Calculated properties

* hexagonal Zr3Rh2AuAl3 (P-62m, no. 189), (10-10) face, thickness t = 6.3 Å: PBEsol+DMFT electronic specific-heat coefficient γ 20.754 mJ/(mol K²)
* AlB2-type CrB2, (10-11) face, thickness t = 3.9 Å: PBEsol+DMFT electronic specific-heat coefficient γ 18.597 mJ/(mol K²)